{"compound": "double perovskite Dy2NiMnO6", "method": "r2SCAN+U", "remark": "4f levels left out", "energy above hull [meV/atom]": 0.0, "density [g/cm³]": 8.22, "net moment without 4f moments [μB per formula unit]": 5}
{"compound": "I4/mmm NbGa3(112) on Pnma LaRhO3(110)", "method": "r2SCAN+rVV10 with HSE06 band edges", "remark": "this method failed a lab check: a barrier's change between two metals on one substrate", "electron barrier [eV]": 0.379, "hole barrier [eV]": 1.77}
{"compound": "Sr2TaMoO6", "space_group": "Fm-3m", "method": "r2SCAN+U and HSE06", "remark": "has imaginary modes", "electronic permittivity": 5.29, "refractive index": 2.30, "birefringence": 0.000, "reflectance below the gap": 0.155, "electronic polarisability [Å³ per formula unit]": 18.7, "highest polar longitudinal frequency [cm-1]": 771}
{"compound": "Sc3Pt3CuGe2", "space_group": "P-62m", "system": "(10-10) surface, 22.7 Å film", "method": "HSE06", "density of states within about 0.2 eV of the Fermi level [states/eV per atom]": 0.396}
{"compound": "Ba2Sc5In3O2", "space_group": "I4/mmm", "method": "r2SCAN", "density [g/cm³]": 5.10, "energy above competing phases [meV/atom]": 24, "cohesive energy [eV/atom]": 4.50, "states at Fermi level [per eV per atom]": 0.10}
{"compound": "Sr2ZnZrSe5", "space_group": "Cmc21", "method": "r2SCAN + SOC", "valence split off energy [eV]": 0.31, "valence spin splitting [meV]": 4, "valence spin splitting coefficient α [eV Å]": 0.17, "conduction spin splitting [meV]": 0.00}
{"compound": "YZr2Si2", "space_group": "P4/mbm", "method": "r2SCAN", "permittivity at 633 nm (ε1)": 4.3, "permittivity at 633 nm (ε2)": 20}
{"compound": "Ti6NbBi", "space_group": "Amm2", "method": "r2SCAN", "sizes of spin moments (with spin-orbit coupling, Nb) [μB]": 0.22}
{"compound": "Ba4Au", "space_group": "Pm-3m", "method": "r2SCAN", "computed band gap [eV]": 0.0}
{"compound": "Li2MgSi", "space_group": "P-43m", "system": "at T = 300 K", "method": "r2SCAN", "lattice thermal conductivity [W/(m K)]": 3.5, "isotopically pure lattice thermal conductivity [W/(m K)]": 3.5, "lattice thermal conductivity in 100 nm grains [W/(m K)]": 3.0, "lattice thermal diffusivity [mm²/s]": 1.6, "isochoric heat capacity [MJ/(m³ K)]": 2.25, "heat capacity weighted anharmonic linewidth percent of frequency": 4.2}
{"compound": "ordered Ga0.4Al0.6P", "space_group": "I-4m2", "method": "PBEsol", "lowest optical phonon at the zone centre (negative if imaginary) [cm⁻¹]": 87.34}
{"compound": "Ag2MnP2S6", "space_group": "C2/c", "system": "at T = 300 K", "method": "r2SCAN+rVV10", "lattice thermal conductivity (a) [W/(m K)]": 1.5, "lattice thermal conductivity (b) [W/(m K)]": 1.5}
{"compound": "Zr2CoH5", "space_group": "P4/ncc", "method": "r2SCAN", "quadrupole coupling size (Co) [MHz]": 0.897, "highest NQR line (Co) [MHz]": 0.192}
{"compound": "C5H12CuN2O4", "space_group": "P-1", "method": "HSE06", "sizes of the largest moments within atomic spheres (Cu) [μB]": 0.70}
{"compound": "YCo9Si2", "space_group": "I41/amd", "method": "r2SCAN", "net moment [μB per atom]": 1.1}
{"compound": "Li3PaSe4", "space_group": "P2/c", "method": "r2SCAN", "density [g/cm³]": 5.30, "energy above competing phases [meV/atom]": -46, "cohesive energy [eV/atom]": 4.17}